Simulation summary

Within DFT (r2SCAN), triclinic Ta6S in P-1 is found to have an isochoric heat capacity (50 K) of 58.1 J/(mol K), an isochoric heat capacity (100 K) of 116.9 J/(mol K), an isochoric heat capacity (200 K) of 154.0 J/(mol K), an isochoric heat capacity (298 K) of 164.5 J/(mol K), an isochoric heat capacity (600 K) of 172.2 J/(mol K) and an isochoric heat capacity (1000 K) of 173.6 J/(mol K).
Within DFT (r2SCAN), NaDyS2 in R-3m is found to have an isochoric heat capacity (50 K) of 24.8 J/(mol K), an isochoric heat capacity (100 K) of 59.2 J/(mol K), an isochoric heat capacity (200 K) of 86.0 J/(mol K), an isochoric heat capacity (298 K) of 93.2 J/(mol K), an isochoric heat capacity (600 K) of 98.0 J/(mol K) and an isochoric heat capacity (1000 K) of 99.2 J/(mol K).
Within r2SCAN+U, Ca2Cr2O5 in Ima2 is found to have an isochoric heat capacity (50 K) of 20.7 J/(mol K), an isochoric heat capacity (100 K) of 70.2 J/(mol K), an isochoric heat capacity (200 K) of 141.3 J/(mol K), an isochoric heat capacity (298 K) of 175.5 J/(mol K), an isochoric heat capacity (600 K) of 209.7 J/(mol K) and an isochoric heat capacity (1000 K) of 218.7 J/(mol K).
tetragonal MgHgZn2Se4 in I-42m was studied in r2SCAN+rVV10, where its isochoric heat capacity (50 K) equals 73.6 J/(mol K), its isochoric heat capacity (100 K) equals 134.4 J/(mol K), its isochoric heat capacity (200 K) equals 176.8 J/(mol K), its isochoric heat capacity (298 K) equals 188.8 J/(mol K), its isochoric heat capacity (600 K) equals 196.8 J/(mol K) and its isochoric heat capacity (1000 K) equals 198.4 J/(mol K).
trigonal NiGeSbO6 in P-31c was studied in r2SCAN+U, where its isochoric heat capacity (50 K) equals 18.9 J/(mol K), its isochoric heat capacity (100 K) equals 59.4 J/(mol K), its isochoric heat capacity (200 K) equals 126.9 J/(mol K), its isochoric heat capacity (298 K) equals 165.6 J/(mol K), its isochoric heat capacity (600 K) equals 206.1 J/(mol K) and its isochoric heat capacity (1000 K) equals 217.8 J/(mol K).
perovskite dysprosium orthogallate (DyGaO3) was studied in DFT (r2SCAN), where its isochoric heat capacity (50 K) equals 14.5 J/(mol K), its isochoric heat capacity (100 K) equals 39.5 J/(mol K), its isochoric heat capacity (200 K) equals 78.0 J/(mol K), its isochoric heat capacity (298 K) equals 97.5 J/(mol K), its isochoric heat capacity (600 K) equals 116.5 J/(mol K) and its isochoric heat capacity (1000 K) equals 121.5 J/(mol K).
trigonal CaTaAsO6 in P-31c was studied in DFT (r2SCAN), where its isochoric heat capacity (50 K) equals 23.4 J/(mol K), its isochoric heat capacity (100 K) equals 62.1 J/(mol K), its isochoric heat capacity (200 K) equals 125.1 J/(mol K), its isochoric heat capacity (298 K) equals 162.9 J/(mol K), its isochoric heat capacity (600 K) equals 205.2 J/(mol K) and its isochoric heat capacity (1000 K) equals 216.9 J/(mol K).
rhombohedral Sr4HfO6 in R-3c was studied in DFT (r2SCAN), where its isochoric heat capacity (50 K) equals 54 J/(mol K), its isochoric heat capacity (100 K) equals 124 J/(mol K), its isochoric heat capacity (200 K) equals 202 J/(mol K), its isochoric heat capacity (298 K) equals 235 J/(mol K), its isochoric heat capacity (600 K) equals 263 J/(mol K) and its isochoric heat capacity (1000 K) equals 271 J/(mol K).